Computed values

Sc2Pt6B [Fm-3m] was studied in r2SCAN, where its volume of the conventional unit cell equals 547.6 Å³ and its number of formula units Z equals 4.
ThCoGe [Cmcm] was studied in r2SCAN, where its volume of the conventional unit cell (Z = 4) equals 239.3 Å³.
Within MACE-MPA-0+D3(BJ) (machine-learned potential), HfTeHBr [R3m] is found to have a volume of the conventional unit cell (hexagonal axes, 12 atoms) of 240.8 Å³.
rock-salt LaS [Fm-3m] was studied in r2SCAN, where its volume of the conventional unit cell (Z = 4) equals 204.4 Å³.